Calculated properties

| Compound | Theory | Remark | Density [g/cm³] | Young's modulus [GPa] | Mean coordination | Mean bond length [Å] | Formation energy [eV/atom] |
|---|---|---|---|---|---|---|---|
| amorphous GeSbTe (atomic ratio Ge:Sb:Te = 29:40:31) | r2SCAN+rVV10 | a learned potential made the glass | 5.844 | 32.111 | 3.130 | 2.761 | 0.093 |